{"formula": "KC9", "sg": "R-3m", "xc": "r2SCAN+rVV10", "magnetic moment per formula unit [μB]": 0.00}